AuAgNa$_2$Te$_2$ (P$\bar{6}$m2, hexagonal) by r2SCAN+rVV10 -> states at Fermi level with spin-orbit coupling 0.011 per eV per atom
TaFe$_2$Te$_3$ (P2$_1$/m, monoclinic) by r2SCAN+rVV10 -> states at Fermi level with spin-orbit coupling 0.21 per eV per atom
Pt$_3$Sc$_4$Ge (R$\bar{3}$m, rhombohedral) by r2SCAN -> states at Fermi level with spin-orbit coupling 0.55 per eV per atom
Ca3Au9Ga2 (Pnnm) by r2SCAN -> states at Fermi level with spin-orbit coupling 0.34 per eV per atom
IrPdFeO$_6$ (P$\bar{3}$1c, trigonal) by r2SCAN+U -> states at Fermi level with spin-orbit coupling 0.30 per eV per atom
NiRhPtGe (Fmmm) by r2SCAN -> states at Fermi level with spin-orbit coupling 0.50 per eV per atom
Al$_2$Au$_3$La (Cmcm, orthorhombic) by r2SCAN -> states at Fermi level with spin-orbit coupling 0.41 per eV per atom
CuNaSbTe$_3$ (P2$_1$/m, monoclinic) by r2SCAN+rVV10 -> states at Fermi level with spin-orbit coupling 0.41 per eV per atom
Pt$_6$Pd$_6$Sr (Immm, orthorhombic) by r2SCAN -> states at Fermi level with spin-orbit coupling 1.07 per eV per atom
Ag$_3$Fr$_4$Cl$_{10}$ (I4/mmm, tetragonal) by r2SCAN+rVV10 -> states at Fermi level with spin-orbit coupling 0.28 per eV per atom
Ti$_2$Hf (P$\bar{6}$2m, hexagonal) by r2SCAN -> states at Fermi level with spin-orbit coupling 0.77 per eV per atom, cohesive energy with spin-orbit coupling 5.06 eV/atom
V$_8$TaHf$_3$ (P3m1, trigonal) by r2SCAN -> states at Fermi level with spin-orbit coupling 1.28 per eV per atom, cohesive energy with spin-orbit coupling 5.23 eV/atom
IrRhNb$_{14}$ (Cmmm, orthorhombic) by r2SCAN -> states at Fermi level with spin-orbit coupling 0.84 per eV per atom, cohesive energy with spin-orbit coupling 6.47 eV/atom
Hf2Ta2Pd (I4/mmm) by r2SCAN -> states at Fermi level with spin-orbit coupling 0.82 per eV per atom
SnZn$_2$Y (P4/mmm, tetragonal) by r2SCAN -> states at Fermi level with spin-orbit coupling 0.28 per eV per atom
Sn$_2$Cu$_4$TiSc (P4/mmm, tetragonal) by r2SCAN -> states at Fermi level with spin-orbit coupling 0.37 per eV per atom
La$_2$SbN (P4/nmm, tetragonal) by r2SCAN+rVV10 -> states at Fermi level with spin-orbit coupling 0.06 per eV per atom
Tl$_2$CoPuCe$_6$ (Fm$\bar{3}$m, cubic) by r2SCAN -> states at Fermi level with spin-orbit coupling 1.34 per eV per atom
Zn$_8$CuPt$_4$ (Pmm2, orthorhombic) by r2SCAN -> states at Fermi level with spin-orbit coupling 0.24 per eV per atom, cohesive energy with spin-orbit coupling 3.17 eV/atom
MnCoIrSi (F-43m) by r2SCAN -> states at Fermi level with spin-orbit coupling 0.23 per eV per atom, cohesive energy with spin-orbit coupling 5.28 eV/atom
PdTe2Se4 (Cmmm) by r2SCAN+rVV10 -> states at Fermi level with spin-orbit coupling 0.49 per eV per atom
RuCr$_2$Ta$_3$ (P4/mmm, tetragonal) by r2SCAN -> states at Fermi level with spin-orbit coupling 0.42 per eV per atom, cohesive energy with spin-orbit coupling 6.12 eV/atom
Nb$_2$Ta$_3$Ti$_2$ (C2/m, monoclinic) by r2SCAN -> states at Fermi level with spin-orbit coupling 1.42 per eV per atom, cohesive energy with spin-orbit coupling 6.33 eV/atom
Cu$_4$PtNb (F$\bar{4}$3m, cubic) by r2SCAN -> states at Fermi level with spin-orbit coupling 0.64 per eV per atom, cohesive energy with spin-orbit coupling 4.70 eV/atom
In$_3$IrMg$_3$Ge$_2$ (P$\bar{6}$2m, hexagonal) by r2SCAN -> states at Fermi level with spin-orbit coupling 0.35 per eV per atom
Ag2SnSbSe4 (I4/mmm) by r2SCAN+rVV10 -> states at Fermi level with spin-orbit coupling 0.40 per eV per atom
Sr$_2$Ge$_2$Bi (Cmmm, orthorhombic) by r2SCAN+rVV10 -> states at Fermi level with spin-orbit coupling 0.45 per eV per atom
Ir$_4$SrGe$_6$ (I$\bar{4}$2m, tetragonal) by r2SCAN -> states at Fermi level with spin-orbit coupling 0.17 per eV per atom
ZnIrRuGe (F$\bar{4}$3m, cubic) by r2SCAN -> states at Fermi level with spin-orbit coupling 0.27 per eV per atom
Pt$_2$Ni$_3$Ti$_4$ (C2/m, monoclinic) by r2SCAN -> states at Fermi level with spin-orbit coupling 0.90 per eV per atom, cohesive energy with spin-orbit coupling 5.34 eV/atom
BiPt$_2$Y$_2$Sb (Pm, monoclinic) by r2SCAN -> states at Fermi level with spin-orbit coupling 0.003 per eV per atom
Ca$_3$TlI$_8$ (R$\bar{3}$m, rhombohedral) by r2SCAN+rVV10 -> states at Fermi level with spin-orbit coupling 0.35 per eV per atom